crystal & symmetry & case & theory & remark & result \\
\hline
C$_{8}$H$_{6}$O$_{6}$Pb & P-1, #2 & - & r²SCAN+rVV10 shifted to the HSE06 gap & - & refractive index in the long-wavelength limit 1.89; clamped-ion dielectric permittivity ε(∞) 3.59; refractive index at a wavelength of 589 nm 1.95; long-wavelength birefringence 0.354; refractive-index anisotropy at 589 nm 0.408; Abbe number 20 \\
Na$_{3}$PS$_{4}$ & I-43m, #217 & - & DFT (r2SCAN) & - & α$_{e}$ 3.24; conduction-band polaron binding energy 82 meV; electron polaron effective mass 1.2 mₑ; hole Fröhlich coupling constant 4.43; stabilisation energy of the hole polaron 114 meV; m* (hole polaron) 4.0 mₑ \\
La$_{2}$Pt$_{4}$CuZn$_{3}$ & P-4m2, #115 & - & DFT (r2SCAN) & - & zz component of the La electric-field-gradient tensor in its principal axis system 1.98 ×10²¹ V/m²; lanthanum electric field gradient (EFG) asymmetry parameter 0.13; size of the La NMR quadrupolar coupling C$_{Q}$ 9.88 MHz; highest La NQR frequency 2.11 MHz; zz component of the Cu electric-field-gradient tensor in its principal axis system -0.15 ×10²¹ V/m²; copper electric field gradient (EFG) asymmetry parameter 0.00 \\
Ca$_{3}$Zn$_{2}$O$_{5}$ & P2$_{1}$/m, #11 & - & DFT (r2SCAN) & - & formation energy -2.50 eV per atom \\
Pd$_{6}$InTe$_{2}$ & P-62m, #189 & - & DFT (r2SCAN) & - & incompressibility 125 GPa \\
MgSO$_{3}$·5H$_{2}$O & Cm, #8 & - & r²SCAN+rVV10 & - & incompressibility 24 GPa \\
ThGaSi & Imma, #74 & - & DFT (r2SCAN) & - & incompressibility 104 GPa \\
La$_{0.5}$Bi$_{0.5}$YO$_{3}$/LaInO$_{3}$ heterostructure grown on LaInO$_{3}$(001) & - & - & a dielectric-dependent hybrid + spin-orbit coupling & - & VBM of the first layer relative to the second layer 0.668 eV; theoretical bandgap of the first layer 4.027 eV; theoretical bandgap of the second layer 4.780 eV \\
Ir$_{2}$PdZn$_{4}$ & I4/mmm, #139 & - & DFT (r2SCAN) & - & interband contribution to ε$_{2}$ at 0.5 eV 35; interband contribution to ε$_{2}$ at 0.75 eV 31; interband contribution to ε$_{2}$ at 1 eV 46; interband contribution to ε$_{2}$ at 1.25 eV 31; interband contribution to ε$_{2}$ at 1.5 eV 19; interband contribution to ε$_{2}$ at 2 eV 15 \\
CuSbTe & C2/m, #12 & Mössbauer signal from 121Sb nuclei & r²SCAN+rVV10 & - & Sb isomer shift δ (vs. InSb) -2.80 mm/s; Sb quadrupole coupling constant 8.51 mm/s; zz component of the Sb electric-field-gradient tensor in its principal axis system 19.4 ×10²¹ V/m²; antimony electric field gradient (EFG) asymmetry parameter 0.97 \\
Ni$_{2}$ZnGe & Fm-3m, #225 & - & DFT (r2SCAN) & - & vibrational free energy at 50 K 28 meV atom⁻¹; vibrational free energy at 100 K 24 meV atom⁻¹; vibrational free energy at 200 K 3 meV atom⁻¹; vibrational free energy at 298 K -28 meV atom⁻¹; vibrational free energy at 600 K -168 meV atom⁻¹; vibrational free energy at 1000 K -413 meV atom⁻¹ \\
La$_{6}$Ir$_{2}$PtAu$_{3}$ & C2/m, #12 & - & DFT (r2SCAN) & - & cell volume per atom 28.2 Å3/atom \\
TaNb$_{4}$Mn$_{5}$ (101) & P4/mmm, #123 & slab thickness = 11.9 Å & PET-OMat-S (machine-learned potential) & - & surface energy 2.88 J m⁻² \\
Ba$_{2}$InSn$_{7}$ & P-4m2, #115 & - & DFT (r2SCAN) & - & elastic constant C$_{11}$ 62.9 GPa; elastic constant C$_{12}$ 41.0 GPa; elastic constant C$_{13}$ 25.6 GPa; elastic constant C$_{33}$ 57.4 GPa; elastic constant C$_{44}$ 10.6 GPa; elastic constant C$_{66}$ 2.3 GPa \\
Cd$_{3}$Bi$_{2}$S$_{2}$Cl$_{8}$ & C2/m, #12 & - & r²SCAN+D3(BJ) & - & m$_{e}$* 0.80 mₑ \\
Ti$_{2}$Ni$_{3}$ & Cmcm, #63 & - & DFT (r2SCAN) & metallic, and in good metals electrons carry most of the heat & bulk modulus divided by modulus of rigidity 3.32; longitudinal elastic wave velocity (v$_{l}$) 5.95 km/s; S-wave velocity V$_{S}$ 2.76 km/s; average acoustic velocity 3.11 km/s; T$_{Debye}$ 397 K; κ$_{min}$ 1.2 W/mK \\
CaOsO$_{4}$ & Cmcm, #63 & - & hybrid DFT (HSE06) & - & theoretical E$_{gap}$ 0.00 eV \\
NbN & I4$_{1}$md, #109 & - & DFT (r2SCAN) & - & m$_{e}$* (DOS) 1.7 mₑ; electron effective density of states (Nc) at 300 K 5.7e+19 cm^-3; splitting between the lowest and second-lowest conduction bands 0.79 eV; hole effective mass 0.92 mₑ; hole density-of-states effective mass 2.6 mₑ; effective DOS N$_{v}$ (T = 300 K) 1.1e+20 cm^-3 \\
C$_{12}$H$_{10}$CdN$_{2}$O$_{4}$ & I4$_{1}$22, #98 & - & r²SCAN+rVV10 shifted to the HSE06 gap & - & refractive index at 589 nm (E ⊥ c) 1.85; refractive index at 589 nm for light polarized along c 1.58 \\
C$_{18}$H$_{18}$O$_{6}$Zn & C2, #5 & - & r²SCAN+rVV10 & - & bulk modulus divided by modulus of rigidity 2.23; longitudinal elastic wave velocity (v$_{l}$) 3.82 km/s; S-wave velocity V$_{S}$ 2.02 km/s; average acoustic velocity 2.26 km/s; T$_{Debye}$ 322 K; κ$_{min}$ 1.0 W/mK \\
BeSnAsP & I2$_{1}$2$_{1}$2$_{1}$, #24 & aluminum on the tin site ($\mathrm{Al_{Sn}}$), at the allowed chemical potentials that minimize its formation energy & r²SCAN with HSE06 band edges & - & defect formation energy ΔH$_{D}$,q (q = 0, E$_{F}$ = E$_{V}$) 0.76 eV; defect formation energy ΔH$_{D}$,q (q = -1, E$_{F}$ = E$_{V}$) 0.79 eV \\
Nb1.75Mo0.25O5 & C2/c & random alloy & DFT (r2SCAN) & - & mixing enthalpy ΔH$_{mix}$ 9.4 meV atom⁻¹; mixing enthalpy interaction parameter 0.302 eV per shared site; net spin magnetization 0.04 μ_B/atom; calculated density 5.27 g/cm³; relative volume of mixing ΔV$_{mix}$/V$_{Vegard}$ 0.0 % \\
SrCaBiI & R3m, #160 & - & HSE12s & - & theoretical lowest direct band-gap energy E$_{dir}$ 1.594 eV \\
RbV$_{2}$O$_{4}$(IO$_{3}$)$_{3}$ & Ima2, #46 & - & DFT (r2SCAN) & - & energy above the convex hull 1 meV atom⁻¹; atomization energy per atom 3.94 eV per atom; calculated density 4.43 g/cm³; ΔH$_{f}$ (incl. SOC) -1.259 eV per atom \\